DFT results

compound; symmetry; method; remark; result
InGa3N4; Amm2; DFT-r2SCAN; -; "unit cell volume 199.2 Å³; number of formula units Z 2; volume per atom 12.45 Å³"
PdAuSn6Sb2; C2; DFT-r2SCAN; -; "unit cell volume 504.1 Å³; number of formula units Z 2"
Ga6AlSb7; Imm2; DFT-PBEsol; -; "unit cell volume (28 atoms) 802.6 Å³; volume per atom 28.66 Å³"
Ba4Hf3SnO12; P4/mmm; r2SCAN-L; -; "unit cell volume (Z = 1) 288.3 Å³; volume per atom 14.42 Å³"
Ra7BaPd2Te2; P-3m1; r2SCAN+rVV10; -; "unit cell volume (Z = 1) 630.4 Å³; volume per atom 52.53 Å³"
CdHgS2; Pmn21; MACE-MPA-0+D3(BJ) (machine-learned potential); -; "unit cell volume 205.7 Å³; number of formula units Z 2; volume per atom 25.71 Å³"
Rh4PbBi; F-43m; DFT-r2SCAN; -; "unit cell volume (Z = 4) 427.4 Å³; volume per atom 17.81 Å³"
SrCaAg6; Pmm2; DFT-PBEsol; -; "unit cell volume 174.7 Å³; number of formula units Z 1"
SnSi8C; R3m; PET-OMat-S (machine-learned potential); -; "unit cell volume (hexagonal axes) 588.4 Å³; number of formula units Z 3; volume per atom 19.61 Å³"
LuRhZn; Pnma; DFT-r2SCAN; -; "unit cell volume 213.6 Å³; number of formula units Z 4"
Li3Be3As2P; P4/nmm; DFT-r2SCAN; -; "unit cell volume 251.1 Å³; number of atoms in the cell 18; volume per atom 13.95 Å³"
Pb5CdS4Se2; C2/m; DFT-PBE; -; "unit cell volume 650.2 Å³; number of formula units Z 2"
Cd2Zn3TeSSe3; Pm; DFT-PBEsol; -; "unit cell volume 500.3 Å³; number of formula units Z 2"
lead diselenide; I4/mcm; DFT-r2SCAN; -; "unit cell volume 327.4 Å³; number of formula units Z 4"
87R-carborundum; -; SG4; -; "unit cell volume (hexagonal axes, Z = 87) 1785 Å³; volume per atom 10.26 Å³"
yttrium hypocarbide; P-3m1; DFT-r2SCAN; -; unit cell volume (Z = 1) 70.41 Å³
InAlTe3; P21/c; DFT-PBEsol; -; unit cell volume (Z = 4) 665.3 Å³
bismuth pyrotitanate; C2/m; DFT-HSE06; -; "unit cell volume 333.5 Å³; number of formula units Z 2"
C28H18N2O2; P21/c; r2SCAN+D3(BJ); -; unit cell volume (100 atoms) 919.5 Å³
Zr3Ir6FeCo2; C2/m; PET-OMat-S (machine-learned potential); not the ground state; "unit cell volume 358.2 Å³; number of formula units Z 2"
TlBS3; Cc; DFT-r2SCAN; -; unit cell volume (Z = 4) 441.8 Å³
Sc6BeSbP; P-6; DFT-r2SCAN; -; "unit cell volume 185.0 Å³; number of atoms in the cell 9"
K2NiF4-type Ba2RuO4; I4/mmm; DFT-PBEsol; -; unit cell volume (14 atoms) 205.9 Å³
Ga5As2Sb3; I-4m2; DFT-r2SCAN; -; "unit cell volume 526.3 Å³; number of formula units Z 2"